| formula | symmetry | method | result |
|---|---|---|---|
| MgNiO4Zr | P2 | r²SCAN+U | conventional cell volume 753.9 Å³; number of atoms in the cell 70; volume per atom 10.77 Å³ |
| Ta3WOs | I4mm | DFT-r2SCAN | conventional cell volume (10 atoms) 166.5 Å³; volume per atom 16.65 Å³ |
| CaTe | P63/mmc | DFT-PBE | conventional cell volume 161.1 Å³; number of atoms in the cell 4 |
| YTaO4 | Cmc21 | SevenNet-l3i5 (machine-learned potential) | conventional cell volume 327.3 Å³; number of formula units Z 4 |
| Sc5Cu2 | C2/c | DFT-r2SCAN | conventional cell volume 577.9 Å³; number of atoms in the cell 28 |
| YThP2 | P4/mmm | DFT-PBEsol | conventional cell volume 93.64 Å³; number of atoms in the cell 4 |
| BrCs6H4I | C2/m | PET-OMat-S (machine-learned potential) | conventional cell volume (24 atoms) 976.5 Å³ |
| wurtzite BN | - | optB88-vdW | conventional cell volume (Z = 2) 23.85 Å³; volume per atom 5.963 Å³ |
| Cd8Cu16Sn7Te32Ti | I-42m | r²SCAN+rVV10 | conventional cell volume (Z = 2) 3785 Å³; volume per atom 29.57 Å³ |
| Cs2ZnZr2F12·6H2O | P21/c | DFT-r2SCAN | conventional cell volume (70 atoms) 854.0 Å³ |
| Br4Cs2CuI2 | I4/mmm | r²SCAN+rVV10 | conventional cell volume (Z = 2) 637.4 Å³; volume per atom 35.41 Å³ |
| KN4NaTiW | I-4 | r²SCAN-L | conventional cell volume (Z = 2) 256.6 Å³ |
| PdRh3 | Pm-3m | PET-OMAD-S (machine-learned potential) | conventional cell volume 54.93 Å³; number of formula units Z 1 |
| Al2As4Sr3 | C2/c | MACE-MPA-0 (machine-learned potential) | conventional cell volume (36 atoms) 979.5 Å³ |
| Zr8AgAuGa2 | P422 | MACE-MPA-0 (machine-learned potential) | conventional cell volume (Z = 1) 253.1 Å³; volume per atom 21.09 Å³ |
| Cs2(NO3)(N3) | P-421m | r²SCAN+rVV10 | conventional cell volume 336.6 Å³; number of atoms in the cell 18; volume per atom 18.70 Å³ |
| Al2CrGa2 | Fmmm | DFT-PBEsol | conventional cell volume (20 atoms) 352.1 Å³ |
| B2Fe3Mo | Fmm2 | DFT-r2SCAN | conventional cell volume 240.0 Å³; number of formula units Z 4; volume per atom 10.00 Å³ |
| InS5TaTl2 | P-1 | DFT-r2SCAN | conventional cell volume 998.3 Å³; number of atoms in the cell 36 |
| AuGaHfO3 | P21/c | DFT-r2SCAN | conventional cell volume 303.8 Å³; number of formula units Z 4; volume per atom 12.66 Å³ |
| Cr5N6Ta | C2/m | DFT (LDA) | conventional cell volume 197.2 Å³; number of atoms in the cell 24 |
| ordered Mg0.5Zn0.25Hg0.25Te | Pm | PET-MAD-S 1.6 (machine-learned potential) | conventional cell volume 262.0 Å³; number of atoms in the cell 8 |
| C4Ta3W | Pm-3m | DFT-r2SCAN | conventional cell volume (Z = 1) 87.28 Å³ |
| Rh2Si | Pnma | PET-OMAD-S (machine-learned potential) | conventional cell volume 155.3 Å³; number of formula units Z 4 |